DFT results

| compound | space group | theory | remark | result |
|---|---|---|---|---|
| ordered Ba0.5Sr0.5TiO3 | R3m | rigid-ion Morse (force field) | doubtful | cell volume (hexagonal axes) 373.9 Å³; number of atoms in the cell 30 |
| CO2 | Pnma | HSE06+D3 | doubtful: two programs disagree under rVV10 | cell volume 183.8 Å³; number of atoms in the cell 12; volume per atom 15.32 Å³ |
| Cd4Sn3Se2Te5 | R3m | PET-OMat-S (machine-learned potential) | - | cell volume (hexagonal axes) 1218 Å³; number of formula units Z 3 |
| B6N5P | Pmm2 | GFN1-xTB (tight binding) | - | cell volume 81.77 Å³; number of formula units Z 1 |
| Ta3WC2N2 | Pmm2 | r2SCAN meta-GGA | - | cell volume (8 atoms) 86.86 Å³ |
| ordered YSc0.5In0.25Ga0.25N2 | Cm | DFT (PBEsol) | - | cell volume (32 atoms) 410.4 Å³ |
| LiTlCl4 | C2/m | rVV10 | - | cell volume (12 atoms) 289.9 Å³; volume per atom 24.16 Å³ |
| In3AlAs4 | P1 | r2SCAN meta-GGA | - | cell volume (8 atoms) 215.7 Å³ |
| TlBa3RhO6 | R-3c | r2SCAN meta-GGA | - | cell volume (hexagonal axes) 1069 Å³; number of formula units Z 6 |
| Li6SiWTe8 | P-42m | PET-OMAD-S (machine-learned potential) | - | cell volume 559.9 Å³; number of formula units Z 1 |
| AlSb | - | PBE+D3(BJ) | - | cell volume 234.5 Å³; number of atoms in the cell 8 |
| Ga3AlN2Sb2 | Pmm2 | PET-OMAD-S (machine-learned potential) | - | cell volume (8 atoms) 147.1 Å³; volume per atom 18.39 Å³ |
| NdNiSn | Pnma | r2SCAN meta-GGA | - | cell volume 260.2 Å³; number of formula units Z 4 |
| HfZrTi2O8 | C222 | DFT (PBEsol) | - | cell volume 304.9 Å³; number of formula units Z 2 |
| Ba2Zn3CdO6 | C2 | r²SCAN+D3(BJ)-ATM | - | cell volume (24 atoms) 333.4 Å³ |
| YGe2NbO8 | I-4 | PET-MAD-S 1.6+D3(BJ) (machine-learned potential) | - | cell volume (Z = 2) 252.6 Å³ |
| Nb3Au2 | I4/mmm | r²SCAN+rVV10 | - | cell volume 175.0 Å³; number of atoms in the cell 10 |
| Ru6GeSi2 | P-62m | MACE-MPA-0 (machine-learned potential) | - | cell volume (9 atoms) 125.3 Å³ |
| Ca3La3(BO3)5 | P63mc | r2SCAN meta-GGA | - | cell volume 612.6 Å³; number of atoms in the cell 52 |
| ordered Cu3Te1.5Se0.5 | R3 | r2SCAN meta-GGA | - | cell volume (hexagonal axes, 30 atoms) 573.7 Å³ |
| AlAuOSe | Cmme | MACE-MPA-0 (machine-learned potential) | - | cell volume (Z = 4) 260.9 Å³ |
| ordered Zr0.5Ti0.5O2 | I41/a | PET-MAD-S 1.6 (machine-learned potential) | - | cell volume 257.7 Å³; number of atoms in the cell 24 |
| SrSF | C2/m | SOGGA | - | cell volume 225.8 Å³; number of atoms in the cell 12 |
| AgBi16Zr15O56 | P1 | r2SCAN meta-GGA | - | cell volume (88 atoms) 1309 Å³; volume per atom 14.87 Å³ |